TmRuF7 (space group P2_1/m) | DFT (r2SCAN) | Néel temperature TN with the 4f magnetic moments neglected: 8.4 K | mean-field transition temperature TMF without 4f moments: 12 K | paramagnetic Curie temperature θp with 4f moments omitted: -12 K | energy width of the spin-wave spectrum: 3.2 meV | maximum magnon velocity: 1.6 km s⁻¹ | magnon velocity (minimum): 1.2 km s⁻¹